Computed values

ordered InAs0.75P0.25 (Pmm2, No. 25) by HSE06 => mean linear thermal expansivity at T = 300 K from fully quasi-harmonic HSE06 phonons 5.4 ×10⁻⁶ K⁻¹, fraction of the positive contribution to thermal expansion canceled by modes with negative Grüneisen parameters at 300 K (HSE06) 21 %